Calculated properties

HSE06 hybrid DFT predicts that RhMnTiGe (space group F-43m) has a unit-cell volume of 208.3 Å³ and a number of atoms in the cell of 16. PET-OMat-S (machine-learned potential) gives AlNiMo$_{3}$Nb$_{3}$ (space group Pmm2) a cell volume V of 128.2 Å³ and a number of formula units Z of 1.